{"formula": "CaSb2H2F14", "sg": "No. 14", "xc": "r²SCAN", "electron density of states mass [m_e]": 0.94, "effective density of conduction states at 300 K [per cm³]": 2.3e+19, "distance to the next conduction band [eV]": 0.44, "hole density of states mass [m_e]": 21, "effective density of valence states at 300 K [per cm³]": 2.4e+21, "distance to the next valence band [eV]": 0.00}
{"formula": "WO3", "sg": "No. 63", "xc": "r2SCAN shifted to the HSE06 gap", "refractive index at long wavelengths": 2.23, "electronic permittivity": 4.98, "refractive index at 589 nm": 2.33, "birefringence at long wavelengths": 0.154, "birefringence at 589 nm": 0.199, "Abbe number": 16, "experiment": "WO3 (P21/c): refractive index = 2.5 (single crystal, 298 K, mean of principal indices, modified Chaulnes method), electronic permittivity = 5 (300 K), size of the birefringence = 0.42 (single crystal, 298 K, maximum birefringence, modified Chaulnes method)"}
{"formula": "SrHfNiAs2", "sg": "I-4m2", "case": "on the lattice of SrTiNiAs2", "xc": "PBEsol", "lowest optical phonon at the zone centre (negative if imaginary) [cm⁻¹]": 93.75}
{"formula": "Nb4SiBi2", "sg": "No. 140", "xc": "r²SCAN", "states at the Fermi level per eV per atom of its element (Nb 4d)": 0.88, "states at the Fermi level per eV per atom of its element (Si 3p)": 0.11, "states at the Fermi level per eV per atom of its element (Bi 6s)": 0.027, "states at the Fermi level per eV per atom of its element (Bi 6p)": 0.15}
{"formula": "CrMo2O8", "sg": "No. 164", "case": "with the lattice vectors of WMo2O8", "xc": "LDA", "density of states within about 0.4 eV of the Fermi level [states/eV per atom]": 0.299, "spin polarisation near the Fermi level [%]": 99.01, "largest spin moment on one atom [μB]": 1.521}
{"formula": "CsVS2", "sg": "C2/c", "case": "at 600 K", "xc": "r2SCAN+rVV10", "median free path (heat carriers) [nm]": 4.2, "median speed (heat carriers) [km/s]": 2.1, "median lifetime (heat carriers) [ps]": 1.6}
{"formula": "SrMgIn2", "sg": "No. 62", "xc": "r²SCAN", "electrons per atom (filled shells, In 5s)": 1.4, "band centre from the Fermi level (filled shells, In 5s) [eV]": -5.78, "electrons per atom (filled shells, In 5p)": 2.8, "band centre from the Fermi level (filled shells, In 5p) [eV]": -2.40}
{"formula": "BaMgNa2V2O8", "sg": "No. 147", "xc": "PBEsol", "remark": "doubtful", "hole mass (harmonic mean over directions) [m_e]": 6.412}
{"formula": "Ag4Ni3Sb2O10", "sg": "No. 12", "case": "300 K", "xc": "r2SCAN+U", "median free path (heat carriers) [nm]": 110, "median speed (heat carriers) [km/s]": 3.2, "median lifetime (heat carriers) [ps]": 36}
{"formula": "Gd3N2S", "sg": "No. 164", "xc": "r²SCAN", "states at the Fermi level per eV per atom of its element (Gd 5d)": 0.31, "states at the Fermi level per eV per atom of its element (Gd 4f)": 0.028, "states at the Fermi level per eV per atom of its element (N 2p)": 0.037, "states at the Fermi level per eV per atom of its element (S 3p)": 0.041}
{"formula": "CsNpWO6", "sg": "Imma", "xc": "r²SCAN", "electron density of states mass [m_e]": 1.8, "effective density of conduction states at 300 K [per cm³]": 6.1e+19, "distance to the next conduction band of its spin [eV]": 0.01, "distance to the conduction bottom of the other spin [eV]": 0.40, "hole mass [m_e]": 2.1, "hole density of states mass [m_e]": 1.2}
{"formula": "Bi6NpO12", "sg": "No. 148", "xc": "r²SCAN", "distance to the next valence band of its spin [eV]": 0.15, "distance to the valence top of the other spin [eV]": 0.13}